Simulation summary

Crystal	Space group	Method	Result
AgInTe2	I-42d	HSE	HSE06 Fermi surface complexity factor for electrons 0.9; smallest principal electron effective mass (HSE06) 0.08 mₑ; largest principal electron effective mass (HSE06) 0.09 mₑ; smallest HSE06 direct gap between the first and second conduction bands near the band edge 1.64 eV; assured N<sub>v</sub>*K* for electrons (HSE06) 0.9; assured DOS mass m<sub>d</sub>* for electrons from HSE06 0.08 mₑ
thortveitite-type In<sub>2</sub>Ge<sub>2</sub>O<sub>7</sub>	C2/m	HSE	HSE06 Fermi surface complexity factor for electrons 1; smallest principal electron effective mass (HSE06) 0.27 mₑ; largest principal electron effective mass (HSE06) 0.30 mₑ; assured N<sub>v</sub>*K* for electrons (HSE06) 1; assured DOS mass m<sub>d</sub>* for electrons from HSE06 0.28 mₑ; minimum vertical separation between the two lowest conduction bands near the CBM (HSE06, up to 5 eV) 4.62 eV
orthorhombic TlSnI3	Cmcm, orthorhombic	HSE	HSE06 Fermi surface complexity factor for electrons 1.2; smallest principal electron effective mass (HSE06) 0.20 mₑ; largest principal electron effective mass (HSE06) 0.76 mₑ; smallest HSE06 direct gap between the first and second conduction bands near the band edge 0.36 eV; assured N<sub>v</sub>*K* for electrons (HSE06) 1.2; assured DOS mass m<sub>d</sub>* for electrons from HSE06 0.39 mₑ
Ag<sub>2</sub>SiTe<sub>2</sub>Se	Cmc2<sub>1</sub>	HSE	HSE06 Fermi surface complexity factor for electrons 1; smallest principal electron effective mass (HSE06) 0.10 mₑ; largest principal electron effective mass (HSE06) 0.25 mₑ; smallest HSE06 direct gap between the first and second conduction bands near the band edge 0.63 eV; assured N<sub>v</sub>*K* for electrons (HSE06) 1; assured DOS mass m<sub>d</sub>* for electrons from HSE06 0.16 mₑ